{"compound": "cubic La₃SiCl₃", "space_group": "Pm-3m, no. 221", "method": "DFT-PBEsol", "line resistivity at 8 nm linewidth and 300 K (square cross-section) [μΩ-cm]": 71.9}
{"compound": "tetragonal Pd₂BaP₂", "space_group": "P4/mmm, no. 123", "method": "DFT-PBEsol", "line resistivity at 8 nm linewidth and 300 K (square cross-section) [μΩ-cm]": 31.2}
{"compound": "B2 HgMg", "method": "DFT-PBEsol", "line resistivity at 8 nm linewidth and 300 K (square cross-section) [μΩ-cm]": 13.3}
{"compound": "cubic RuTaTi₂", "space_group": "Fm-3m, no. 225", "method": "DFT-PBEsol", "line resistivity at 8 nm linewidth and 300 K (square cross-section) [μΩ-cm]": 27.9}
{"compound": "hexagonal In₂Sr", "space_group": "P6₃/mmc, no. 194", "method": "DFT-PBEsol", "line resistivity at 8 nm linewidth and 300 K (square cross-section) [μΩ-cm]": 76.2}
{"compound": "cubic Be₂IrNi", "space_group": "Fm-3m, no. 225", "method": "DFT-PBEsol", "line resistivity at 8 nm linewidth and 300 K (square cross-section) [μΩ-cm]": 13.5}
{"compound": "cubic AlPd₂Mg", "space_group": "Fm-3m, no. 225", "method": "DFT-PBEsol", "line resistivity at 8 nm linewidth and 300 K (square cross-section) [μΩ-cm]": 15.1}
{"compound": "cubic BiPdLi", "space_group": "F-43m, no. 216", "method": "DFT-PBEsol", "line resistivity at 8 nm linewidth and 300 K (square cross-section) [μΩ-cm]": 24.7}
{"compound": "cubic RuCrTa₂", "space_group": "Fm-3m, no. 225", "method": "DFT-PBEsol", "line resistivity at 8 nm linewidth and 300 K (square cross-section) [μΩ-cm]": 30.8}
{"compound": "V₂Ta Laves phase", "space_group": "Fd-3m, no. 227", "method": "DFT-PBEsol", "line resistivity at 8 nm linewidth and 300 K (square cross-section) [μΩ-cm]": 93.7}